Computed values

According to DFT (r2SCAN), Ti4TaC5 [I4/m] has a unit-cell volume of 207.0 Å³ and a number of formula units Z of 2.
At the OFR2 level, Ir2MoSi2 [#164] shows a unit-cell volume of 73.34 Å³ and a number of atoms in the cell of 5.